DFT results

1. Ba$_4$HfO$_6$ (space group R$\bar{3}$c, No. 167), point defect La$_{\mathrm{Ba}}$ (6-fold site), 1 in 16: HSE06 (remark: doubtful: the cells may be in different spin or electronic states, so their differences needn't come from the stated change) computed widest DOS gap near the Fermi level E$_F$ 4.158 eV